Within optB88-vdW, Cu<sub>3</sub>Sc<sub>3</sub>SeS<sub>5</sub> in P31m (remark: doubtful) is found to have an electron effective mass of 1.27 m_0.

Within DFT-PBEsol, Hf<sub>4</sub>C<sub>2</sub>SiSn in P-6m2 (remark: without LO-TO splitting) is found to have a top zone-centre optical mode of 597 cm^-1.

Within MACE-MPA-0 (machine-learned potential), Ag<sub>4</sub>Zn<sub>2</sub>SnSiO<sub>8</sub> in P1 (-1.6% biaxial strain in the (100) plane) is found to have a total energy per atom referenced to zero strain of 2.123 meV atom⁻¹ and an average in-plane stress (tensile positive) of -1.439 GPa.

Ca2TaVO6 in P-1 was studied in r2SCAN+U, where its EFG tensor eigenvalue V<sub>zz</sub> for Ca equals -2.51 ×10²¹ V/m², its η<sub>Q</sub>(Ca) equals 0.41, its size of the Ca NMR quadrupolar coupling C<sub>Q</sub> equals 2.48 MHz, its position of the highest-frequency peak in the calcium NQR spectrum equals 0.522 MHz, its EFG tensor eigenvalue V<sub>zz</sub> for Ta equals -7.43 ×10²¹ V/m² and its η<sub>Q</sub>(Ta) equals 0.22.

MgHgTe2 in Pmn21 (at 2 GPa) was studied in DFT (r2SCAN), where its volume equals 33 Å3/atom.

Within DFT (r2SCAN), Pd<sub>2</sub>Cu<sub>5</sub>Au in I4/mmm is found to have a Pd 4d PDOS at E<sub>F</sub> (states/eV/Pd atom) of 0.17, a Cu 3d PDOS at E<sub>F</sub> (states/eV/Cu atom) of 0.12 and an Au 5d PDOS at E<sub>F</sub> (states/eV/Au atom) of 0.098.

La5Ni2Sb in I4/mcm was studied in DFT (r2SCAN), where its net μ<sub>spin</sub> (SOC) equals 0.63 μB per formula unit.

palladium ditelluride in Pnnm was studied in r2SCAN+rVV10, where its DOS(E<sub>F</sub>) (with SOC) equals 0.48 per eV per atom.

Hf2Ru5GaSi2 in P4/mbm was studied in DFT (r2SCAN), where its hafnium 5d occupation number per atom equals 2.8, its centre of gravity of the occupied Hf 5d states with respect to the Fermi energy equals -2.75 eV, its ruthenium 4d occupation number per atom equals 7.5, its centre of gravity of the occupied Ru 4d states with respect to the Fermi energy equals -2.66 eV, its gallium 4s occupation number per atom equals 1.1 and its centre of gravity of the occupied Ga 4s states with respect to the Fermi energy equals -7.14 eV.

rhodium(III) bromide in P-31c was studied in r2SCAN+rVV10, where its in-plane (ab) electron effective mass equals 4.2 m_0 and its m<sub>e</sub>* along c equals 1.7 m_0.

BiAuO<sub>3</sub> in Pbcm was studied in hybrid DFT (HSE06), where its net spin moment equals 0.0 μB/atom.

Within SevenNet-l3i5 (machine-learned potential), SnGeTe<sub>2</sub> in P4/mmm is found to have a formation energy of -0.2 eV/atom.